Simulation summary

Calculations on RbPbH<sub>2</sub> (#5) with HSE06 yield a unit-cell volume (16 atoms) of 498.7 Å³.
With HSE06, we obtain for Heusler Pd2TiSn (Fm-3m) a unit-cell volume of 262.9 Å³ and a number of atoms in the cell of 16.
With r²SCAN+SOC, we obtain for Cu<sub>2</sub>CdSiSeTe<sub>3</sub> (#8) a unit-cell volume (Z = 2) of 424.8 Å³.
Calculations on Fe<sub>3</sub>Mn<sub>6</sub>GeSi<sub>2</sub> (#164) with MACE-MPA-0 (machine-learned potential) yield a unit-cell volume of 137.5 Å³ and a number of formula units Z of 1.